formula; space group; system; theory; remark; result
NpSi3; P4/mmm; Hf_Np defect, 1 in 8; PBEsol+SOC; doubtful; "density of states N(E) averaged over approximately EF ± 0.4 eV 0.909 states/eV per atom; net μ_spin per cell 1.517 μB; largest local spin magnetic moment μ_spin 1.172 μB; maximum absolute local orbital moment 0.958 μB"
Fm-3m LiF(100) on Fdd2 TiP2S6(100); -; -; r2SCAN+rVV10; -; "W_sep 0.10 J/m2; smallest cross-interface atomic separation 2.68 angstrom; potential step due to the interface dipole -0.05 eV"
K2LiIrF6; Fm-3m; -; r2SCAN shifted to the HSE06 gap; -; "E_onset (direct absorption, α = 10/μm) 8.74 eV; direct contribution to the absorption coefficient at 589 nm 0.00 per μm; ideal solar cell efficiency for a 0.5 μm thick absorber with direct absorption only 0.0 %"
Zn(0001) on AlF3(11−20) (rhombohedral trifluoride structure); -; -; r2SCAN+rVV10; this method failed a lab check: a work of adhesion's change between two substrates; "W_sep 0.22 J/m2; interfacial work of adhesion (bounded above by 2γ of the metal) 0.22 J/m2; Young's contact angle 129 °"
NbTaN; P-3m1; -; DFT-PBEsol; -; volume 13 Å^3/atom
GeSiON2; P21; -; DFT (r2SCAN); -; "elastic stiffness C11 218 GPa; elastic stiffness C12 38.4 GPa; elastic stiffness C13 66.6 GPa; elastic stiffness C22 292 GPa; elastic stiffness C23 20.9 GPa; elastic stiffness C33 184 GPa"
Ni2AgF6; P-1; -; r2SCAN+U; -; "Curie temperature TC 71 K; mean-field ordering temperature 138 K; Curie-Weiss temperature θCW -80 K; magnon bandwidth W 122 meV; stiffness constant D in the magnon dispersion E = Dq² 57 meV Å²; micromagnetic exchange stiffness 0.74 pJ/m"
PaAgNa2Se4; P2/m; -; r2SCAN+rVV10; -; energy separation ΔE to the next valence band 0.33 eV